First-principles data

silver(I) dicyanamide (AgC2N3) (space group #62) (-1% (001) biaxial strain) was studied in r2SCAN meta-GGA, where its lowest zone-center optical phonon frequency (negative if imaginary) equals -44.94 cm⁻¹, its mean electronic dielectric constant ε_∞ equals 3.458 and its direction-averaged n(0) equals 1.859.

Within r2SCAN meta-GGA, Y4NiB14 (space group #128) is found to have a volume-normalised absorption cross-section of a small spherical particle in water over 400–700 nm of 20 μm²/μm³ and a volume-normalised absorption cross-section of a small spherical particle in water over 700–1350 nm of 7.8 μm²/μm³.

LaCo2Ni3 (space group #51) (double counting: fixed, bands: r2scan, kelvin: 600) was studied in r2SCAN+DMFT at 600 K with a fixed double counting, paramagnetic, where its band gap of the paramagnetic state from DMFT equals 0.0 eV, its largest long-lived local moment along one axis in paramagnetic DMFT equals 0.78 μB and its largest unscreened (instantaneous) local moment along one axis within DMFT equals 1.54 μB.

Within r2SCAN+rVV10, the (210) surface plane of Ba6ZrS8 (space group #225) (S-terminated, with Ba2ZrS2 beneath, from the bulk band edges) is found to have a VBM depth below vacuum of 5.2 eV.